* SbTaCl₈ in Cmmm: PBE+D3(BJ) unit cell volume 541.9 Å³, number of formula units Z 2
* MgB₂C₂ in Pnnm: r2SCAN+D3(BJ)-ATM unit cell volume (10 atoms) 91.03 Å³, volume per atom 9.104 Å³
* CsAlO2 in I41/amd: DFT-r2SCAN unit cell volume (Z = 4) 268.5 Å³, volume per atom 16.78 Å³
* CaPbSn₂O₆ in P4/mmm: DFT-PBE unit cell volume 137.4 Å³, number of atoms in the cell 10